{"compound": "Cu2O3 (copper(III) oxide)", "space_group": "R-3c, #167", "method": "DFT (r2SCAN)", "rms displacement along one axis at 298 K (Cu) [Å]": 0.057, "rms displacement along one axis at 298 K (O) [Å]": 0.069}
{"compound": "SnTiSe4", "space_group": "C2/m, #12", "method": "rev-vdW-DF2", "theoretical band gap [eV]": 0.00}